Crystal  Space group  System  Functional  Result
MoCu8  I4/mmm  -  DFT-PBEsol  lowest optical phonon at the zone centre (negative if imaginary) -63.63 cm⁻¹
AuCuGa2O4  P-6m2  pressure: 4 GPa  DFT-PBEsol  lowest optical phonon at the zone centre (negative if imaginary) 47.41 cm⁻¹
BaSr2InO  P4/mmm  -  SOGGA  lowest optical phonon at the zone centre (negative if imaginary) 65.98 cm⁻¹
InMgPt2  Pmm2  -  HISS  lowest optical phonon at the zone centre (negative if imaginary) 16.82 cm⁻¹
IrNiTa  P63/mmc  -  DFT-HSE06  lowest optical phonon at the zone centre (negative if imaginary) 62.83 cm⁻¹
ScIrSi3  I4mm  on the lattice of YIrSi3  DFT-r2SCAN  lowest optical phonon at the zone centre (negative if imaginary) 49.53 cm⁻¹
lead indium tantalate  P4/mmm  -  DFT-PBEsol  lowest optical phonon at the zone centre (negative if imaginary) -160.6 cm⁻¹; mean electronic relative permittivity 6.854; long-wavelength refractive index (mean over directions) 2.618; birefringence (extraordinary less ordinary index) -0.019
AgAu3Ca8  P422  -  PET-MAD-S 1.6 (machine-learned potential)  lowest optical phonon at the zone centre (negative if imaginary) 24.74 cm⁻¹
F3O3Rb3W  R3  -  DFT-PBEsol  lowest optical phonon at the zone centre (negative if imaginary) 57.79 cm⁻¹; mean electronic relative permittivity 2.538; long-wavelength refractive index (mean over directions) 1.593; birefringence (extraordinary less ordinary index) -0.065
half-Heusler IrNbSn  -  -  DFT-PBEsol  lowest optical phonon at the zone centre (negative if imaginary) 190.6 cm⁻¹; birefringence (extraordinary less ordinary index) 0.000
Sc3PtNi2  P4/mmm  -  DFT-PBEsol  lowest optical phonon at the zone centre (negative if imaginary) 79.77 cm⁻¹
AuInO4Ra2  P4/mmm  (110) biaxial strain, ε = -0.75%  DFT-PBEsol  lowest optical phonon at the zone centre (negative if imaginary) 56.25 cm⁻¹